Simulation summary

Formula	Space group	System	Functional	Remark	Result
Cu2AlGaTe4	I-4	1/1 SL	HSE06	-	crystal density 5.518 g cm⁻³; mean NN distance 2.608 Å; unit-cell parameter a 6.065 Å; c-axis lattice parameter 12.01 Å; average bond length from Ga to its 4 closest atoms 2.642 Å; average bond length from Al to its 4 closest atoms 2.632 Å
glassy Al19.4Hf13.2Si4O63.4	-	-	r²SCAN+rVV10	a learned potential made the glass	mass per unit volume 5.644 g cm⁻³; Young modulus 141.044 GPa; cation coordination number (mean) 5.123; mean bond distance 1.924 Å; formation energy per atom (E_form) -3.364 eV atom⁻¹
InGa5ScP7	R3m	-	r2SCAN	-	crystal density 3.944 g cm⁻³; mean NN distance 2.395 Å; unit-cell parameter a 3.932 Å; c-axis lattice parameter 68.40 Å; average P-site bond length (4 nearest neighbors) 2.422 Å
PbSnTe2	Pmmn	-	r2SCAN	-	crystal density 7.174 g cm⁻³; mean NN distance 3.194 Å; unit-cell parameter a 4.557 Å; b-axis lattice constant 6.466 Å; c-axis lattice parameter 9.130 Å; average Te-site bond length (6 nearest neighbors) 3.228 Å